Formula & Symmetry & Theory & Result \\
\hline
orthorhombic titanium diselenide & #61 & MACE-MPA-0 (machine-learned potential) & conventional cell volume (Z = 8) 482.6 Å³ \\
monoclinic Au2SnBi2 & #11 & r²SCAN & conventional cell volume (10 atoms) 270.5 Å³ \\
tetragonal Ba5CAs2 & #88 & r²SCAN & conventional cell volume (Z = 8) 3000 Å³ \\
tetragonal NaCu2PSe4 & #121 & DFT-LDA & conventional cell volume (16 atoms) 344.4 Å³; volume per atom 21.53 Å³ \\